Calculated properties

CaCuMnGe2 [I-4m2] was studied in GGA-PBEsol (remark: other calculations of this phase find no net moment), where its M_tot equals 3.01 μB per formula unit.
Within r2SCAN meta-GGA, Ru3Nb3CN5 [P4mm] (remark: another spin order may be lower) is found to have a net moment m per formula unit of 0.61 μ_B.
tetragonal Co3PdNi2 [No. 123] was studied in DFT-LDA (remark: another spin order may be lower), where its total spin moment equals 6.71 μB/formula unit.
tetragonal NdMg12 [No. 139] was studied in r2SCAN meta-GGA (remark: 4f moments left out), where its total magnetic moment equals 0.00 μB/formula unit.
Within r2SCAN meta-GGA, monoclinic Cu2V2O6Te [No. 12] (remark: another spin order may be lower) is found to have a net moment of 4.00 μB/formula unit.
cubic Ca2Rh [No. 225] was studied in r2SCAN meta-GGA, where its magnetic moment per formula unit equals 0.00 μB.
Within r2SCAN meta-GGA, monoclinic Ba8Zn7Pt(CO3)8F16 [No. 6] is found to have a total spin moment of 0.00 μB per formula unit.
LiCuF2 [R-3m] was studied in r2SCAN+rVV10, where its magnetic moment equals 0.00 μB per formula unit.
Within r2SCAN meta-GGA, orthorhombic Ba4AlSi3 [No. 38] is found to have a net moment per formula unit of 0.00 μB.
CaB2O4-I was studied in HSE06 hybrid DFT, where its net moment per formula unit equals 0.00 μB.
Within r2SCAN+rVV10, tetragonal CrHfF6 [No. 139] is found to have a total magnetic moment per formula unit of 0.00 μB.
trigonal Sr3CoV2O9 [No. 164] was studied in r2SCAN meta-GGA (remark: another spin order may be lower), where its magnetic moment per formula unit equals 3.0 μB.
Within r2SCAN meta-GGA, orthorhombic NbV5Ga2 [No. 55] is found to have a total magnetic moment of 0.6 μB per formula unit.
Within GGA-PBE, trigonal ZrVS4 [No. 164] (remark: another spin order may be lower) is found to have a net magnetic moment of 1.03 μB per formula unit.
Within mBEEF, tetragonal Fe2PtCoNi4 [No. 123] (remark: another spin order may be lower) is found to have a total magnetic moment of 11.23 μB per formula unit.
Within r2SCAN meta-GGA, ZnWSiN4 [R3m] (remark: the magnetic order is undecided) is found to have a magnetic moment of 0.25 μB/formula unit.
Within r2SCAN+U, delafossite CuCoO2 [R-3m] is found to have a magnetic moment of 0.00 μB per formula unit.
HfMoNi6 [Pmm2] was studied in r2SCAN meta-GGA, where its total spin moment equals 0.00 μB/formula unit.
orthorhombic Rb2V2Br5Cl [No. 38] was studied in PBEsol+SOC (remark: not the ground state), where its magnetic moment equals 6.0 μB/formula unit.
Sr2BeAl [R3m] was studied in r2SCAN+rVV10 (remark: the magnetic order is undecided), where its magnetic moment equals 0.62 μB per formula unit.
Mg2Rh [I4/mmm] was studied in OFR2, where its total magnetic moment equals 0.00 μB/formula unit.
Within GGA-PBE, tetragonal Li4Ba [No. 139] is found to have a magnetic moment per formula unit of 0.00 μB.
cubic TiFeCoGe [No. 216] was studied in r2SCAN+rVV10 (remark: other calculations of this phase find no net moment), where its magnetic moment equals 1.01 μB per formula unit.
Within HSE12, tetragonal FeCo2Ni [No. 119] is found to have a net moment of 7.87 μB/formula unit.
Within r2SCANh, tetragonal KAl3P2S2 [No. 115] is found to have a M_tot of 0.00 μB per formula unit.
Rb5GdMo4O16 [P2/m] was studied in PBE+U, where its magnetic moment equals 6.99 μB/formula unit.
Ca4Fe5VO14 [Pma2] was studied in r2SCAN meta-GGA, where its total spin moment equals 0.00 μB/formula unit.
Within r2SCAN+rVV10, cubic KBaSb [No. 216] is found to have a total spin moment of 0.00 μB/formula unit.
YHfFe4 [F-43m] was studied in GGA-PBE, where its total magnetic moment equals 6.4 μB/formula unit.
Within optB86b-vdW, trigonal BiTi2NCl2 [No. 164] is found to have a magnetic moment per formula unit of 0.00 μB.
Within r2SCAN+rVV10, Tl2PbTe2 [R-3m] is found to have a net moment m per formula unit of 0.00 μ_B.
RbCu3Cl4 [C2] was studied in r2SCAN+rVV10, where its total magnetic moment equals 0.00 μB per formula unit.